Computed values

## glassy Si-Zr-O-N (cation ratio Si:Zr = 76:24, N/(N+O) = 0.25)
r²SCAN+rVV10 results
remark: a learned potential made the glass
Born effective charge averaged over N atoms: -2.29 e
Born effective charge averaged over O atoms: -1.94 e
Born effective charge averaged over Si atoms: 3.33 e
Born effective charge averaged over Zr atoms: 4.38 e